Simulation summary

The (102) surface plane of thallium copper sulfide TlCu₄S₃ (P4/mmm, no. 123) (outermost layer Cu, subsurface Cu and S) was studied in DFT (r2SCAN), where its WF equals 4.90 eV. intermetallic Tc₃Mn₄Ga₂ (P1̄, no. 2) was studied in DFT (r2SCAN), where its net spin moment equals 0.00 Bohr magnetons per atom. intermetallic Zr₃Co₈Al (R3m, no. 160) was studied in DFT (r2SCAN), where its electric field gradient (EFG) Vzz at aluminum nuclei equals -0.19 ×10²¹ V/m², its electric field gradient asymmetry η at the aluminum nucleus equals 0.00, its absolute value of the nuclear quadrupole coupling constant of aluminum equals 0.680 MHz and its highest pure quadrupole resonance frequency of aluminum equals 0.204 MHz. Within DFT (r2SCAN), Li₅Sr₃CuSi₃O₁₂ (P2₁, no. 4) is found to have a ρ of 3.91 g/cc and a cohesive energy per atom of 5.47 eV/atom. intermetallic Y₄NiPd (C2/c, no. 15) was studied in DFT (r2SCAN), where its bulk resistivity times mean free path along the axis where the product is largest equals 32.6 ×10⁻¹⁶ Ω m². Within DFT (r2SCAN), intermetallic Zr₂TiIn (C2/m, no. 12) is found to have an average volume of zirconium atoms by Bader partitioning of 20.2 Å³, an average volume of titanium atoms by Bader partitioning of 17.0 Å³ and an average volume of indium atoms by Bader partitioning of 28.2 Å³. Within DFT (r2SCAN), intermetallic YMg₃Pt (P2₁/m, no. 11) is found to have an ε2^inter(0.5 eV) of 92, an ε2^inter(0.75 eV) of 56, an ε2^inter(1 eV) of 43, an ε2^inter(1.25 eV) of 32, an ε2^inter(1.5 eV) of 24 and an ε2^inter(2 eV) of 17. Within mBEEF, a Cd substitutional on Al in aluminum tin oxide AlSnO₃ (P3̄1m, no. 162) (1 in 6) is found to have a total spin moment per cell of 1 μ_B and a largest atomic spin magnetic moment of 0.118 μ_B. MgCd₂STe₂ (Cm, no. 8) was studied in B3LYP, where its computed bandgap energy equals 2.20 eV. Within r2SCAN+rVV10, GeS₃ (C2, no. 5) is found to have a ρ of 2.89 g/cc, a formation energy ΔEcp relative to the most competing phases of 21 meV per atom and a cohesive energy per atom of 3.60 eV/atom. In experiments on GeS3 (amorphous), the density is 2.5 g/cm³. Ba2ZrNbO6 (R-3m) was studied in hybrid DFT (HSE06), where its computed bandgap energy equals 0.51 eV. Within r2SCAN+rVV10, GeS (P6₃mc, no. 186) (at 600 K) is found to have a median mean free path (MFP) of heat-conducting phonons of 5.6 nm, a thermal-conductivity-weighted median phonon group velocity of 2.3 km/s and a median phonon scattering time for heat-carrying modes of 2.1 ps.